Calculated properties

ilmenite-type CaPbO₃ | DFT (PBEsol) | lowest optical phonon frequency at Γ (imaginary shown as negative): 100.2 cm^-1 | relative permittivity εr (electronic contribution, averaged over directions): 4.931 | zero-frequency electronic refractive index (directional average): 2.221 | optical birefringence (extraordinary minus ordinary): -0.193
NaBiPo2 [R-3m] | r²SCAN+rVV10 | principal EFG component Vzz at the Na site: -0.087 ×10²¹ V/m² | EFG asymmetry parameter η at the Na site: 0.00 | magnitude of CQ(Na): 0.220 MHz | highest Na NQR frequency: 0.110 MHz | principal EFG component Vzz at the Bi site: 1.80 ×10²¹ V/m² | EFG asymmetry parameter η at the Bi site: 0.00
CdO [P6₃/mmc, #194] | r2SCAN meta-GGA | computed bandgap: 0.17 eV; vs experimental value: CdO (rock-salt, Fm-3m): band gap = 0.8 eV (298 K, indirect)
CdGa₄As₄S [R3m, #160] | r²SCAN+rVV10 | volume: 22.9 Å³ per atom
Na₂NiH₆ [Fm3̄m, #225] | r2SCAN meta-GGA | computed bandgap: 3.42 eV
C₁₂H₁₀S₂ [P2₁/c, #14] | BEEF-vdW (remark: doubtful: it includes the strain energy of another functional's geometry) | ΔHf: 0.10 eV per atom
Ba₃PtAu₂P₃ [R32, #155] | r²SCAN+rVV10 (remark: doubtful: it includes the strain energy of another functional's geometry) | ΔHf: -1.10 eV per atom
ordered In₀.₇₅Ga₀.₂₅P₀.₂₅Sb₀.₇₅ [R3m, #160], at p = 1.5 GPa | DFT (PBEsol) | volume: 29.8 Å³ per atom
YCuOSe [P4/nmm, #129], missing copper atom, under the most favorable growth conditions for the defect | r²SCAN with HSE06 band edges | formation energy with the Fermi level at midgap: -0.48 eV
TiO(IO₃)₂ [Cmc2₁, #36] | r²SCAN+rVV10 and r²SCAN | elastic constant C44: 39.0 GPa | elastic constant C55: 46.6 GPa | elastic constant C66: 38.5 GPa
LaPd₂GeSi [I4mm, #107] | HSE06 hybrid DFT | lowest optical phonon frequency at Γ (imaginary shown as negative): 80.29 cm^-1
stannite Cu₂HgSnS₄, -1.6% [100] uniaxial strain | r2SCAN meta-GGA | lowest optical phonon frequency at Γ (imaginary shown as negative): 43.51 cm^-1
Sc₂Hf₂Sn₂N [I4/mmm, #139] | r2SCAN meta-GGA | optical dielectric constant (real part, 633 nm): 6.2 | imaginary part of the dielectric constant at a wavelength of 633 nm: 16
Sc₂Rh₅GeSi₂ [P4/mbm, #127] | r2SCAN meta-GGA | DOS at EF: 0.42 per eV per atom
ZnGaAlTe₃Se [P1, #1] | r²SCAN+rVV10 shifted to the HSE06 gap | index of refraction at 589 nm along a principal axis tilted 50° from b: 3.00 | index of refraction at 589 nm for light polarized 43° from the c-axis: 3.10 | index of refraction at 589 nm along a principal axis tilted 46° from b: 3.15
BiTaO₄(100) [Pnc2, #30], terminated by half a layer of Bi over O | r2SCAN meta-GGA | onset of empty surface states below the bulk CB edge: 0.18 eV | isotropic surface stress f (tensile positive): 1.1 N/m
K₂NaV₃F₁₂ [R3̄, #148] | r²SCAN+U | magnetic moment per atom: 0.33 μB per atom
Pt₃Cd₂Ga [R3̄m, #166] | r2SCAN meta-GGA | interband contribution to ε2 at 3 eV: 11 | interband contribution to ε2 at 5 eV: 6.8
SrIr₄Ga₂Ge₄(001) [I4̄2m, #121], film thickness 4.5 Å | r2SCAN meta-GGA | surface energy σ: 1.67 J m⁻²
NH₄H₂PO₃ [P2₁/c, #14] | r²SCAN+rVV10 | shear modulus G: 11.0 GPa | modulus of elasticity: 27.8 GPa | Poisson's ratio (μ): 0.27 | crystal density: 1.78 g/cc | inverse volume compressibility: 18.7 GPa | universal anisotropy index A^U: 0.72; vs experimental value: density = 1.672 g/cm³ (monoclinic)
Sc6Ir5Ge [Immm] | r2SCAN meta-GGA | hyperbolic window width: 0.00 eV | average interband dielectric loss factor ε″ over the 800–2500 nm band: 64
NiAl(110)–SrHfO₃(001) interface | r²SCAN+rVV10 | film–substrate separation: 2.05 Å
Cu₂S [P4₃2₁2, #96], missing sulfur atom | HSE06 hybrid DFT | (-/0) charge transition level above the VBM: 1.54 eV | (-/0) charge transition level below the CBM: 0.20 eV
Mg2AgInS4 [Cm] | r2SCAN meta-GGA | B0: 56 GPa
TiCrB [C2/m, #12] | r2SCAN meta-GGA | average Ti Bader charge: 1.36 e | average Cr Bader charge: -0.03 e | average B Bader charge: -1.33 e
BaInGe₄N₇ [P6₃mc, #186] | r2SCAN meta-GGA | computed smallest valence-to-conduction band separation at the same k-point: 1.91 eV
Sm(IO₃)₃ [P2₁/c, #14], oxygen self-interstitial | r²SCAN with HSE06 band edges (remark: further charges may be stable) | unpaired electron number in the q = +2 state: 2 | unpaired electron number in the q = 0 state: 0.00 | unpaired electron number in the q = -2 state: 0.00
β-Ga2O3 [C2/m], S on O's site next to Zn on Ga's site | HSE06 hybrid DFT (remark: S_O–Zn_Ga(+5) can rearrange into a lower defect; S_O–Zn_Ga(+5) has rearranged away from the named sites; S_O–Zn_Ga(+5) may not be converged; the host may rearrange around S_O–Zn_Ga(+5); shallow levels aren't counted) | most positive stable net charge: 5 e
Pt₃Sn₄ [R3̄m, #166], neutral missing tin atom (7-fold site), 28 atoms per supercell | LAK | electronic DOS in a window of about ±0.4 eV centered on the Fermi energy: 0.315 states/eV per atom
HfSi(110) on a BiAlO₃(112̄0) substrate | r²SCAN+rVV10 | shortest interatomic distance across the interface: 1.74 Å
Ag₂TiF₇ [C2/c, #15] | r2SCAN meta-GGA | B/G: 2.12 | speed of sound (longitudinal): 4.01 km/s | transverse elastic wave velocity vt: 2.16 km/s | vm: 2.41 km/s | Debye temperature: 306 K | κL,min: 0.84 W/(m·K)
Y2IrSi2 [P4/mbm] | r2SCAN meta-GGA | unit-cell edge length a: 6.497 Å | c lattice constant: 4.477 Å | crystal density: 7.490 g/cc | nearest-neighbor distance averaged over all atoms: 2.626 Å